tetragonal Ca2In2O5 [I-42m, #121] was studied in MACE-MPA-0 (machine-learned potential), where its mean atomic volume equals 15 Å³ per atom.